Calculated properties

We ran r²SCAN on orthorhombic IrRuW2 (space group Pmma) and found that its colour CIELAB (L*) is 81, its colour CIELAB (a*) is 0.00, its colour CIELAB (b*) is -3 and its colour CIELAB (C*) is 3.
When rhombohedral Ag2Cu15La2 (space group R-3m) is calculated with r²SCAN, the colour CIELAB (L*) is 81, the colour CIELAB (a*) is 3, the colour CIELAB (b*) is 5 and the colour CIELAB (C*) is 6.